Calculated properties

β-mercury sulfide was studied in PET-OMAD-S+D3(BJ) (machine-learned potential), where its unit cell volume equals 196.6 Å³ and its number of atoms in the cell equals 8.